formula  symmetry  system  functional  remark  result
BiMgTeO6  P-31c  -  r2SCAN  -  mean Bader basin volume (Bi) 15.6 Å³; mean Bader basin volume (Mg) 4.5 Å³; mean Bader basin volume (Te) 8.5 Å³; mean Bader basin volume (O) 13.7 Å³
rutile-structured GeO2(110)–Pt(001) interface  -  -  r²SCAN+rVV10  this method failed a lab check: a work of adhesion's change between two substrates  work of separation 1.36 J/m²; work of adhesion (at most twice the metal's surface energy) 1.36 J/m²; contact angle 117 degrees
NbRh  P2/m  (10-1) surface, ending in half a plane of Nb over Rh  r2SCAN  -  outer atoms move out from slab middle (Nb) -0.26 Å
cesium aluminum molybdenum oxide (CsAlMo2O8)  P-3m1  -  r2SCAN  -  elastic constant (C11) 127 GPa; elastic constant (C12) 51.9 GPa; elastic constant (C13) 15.6 GPa; elastic constant (C33) 25.3 GPa; elastic constant (C44) 22.2 GPa; elastic constant (C14) -1.3 GPa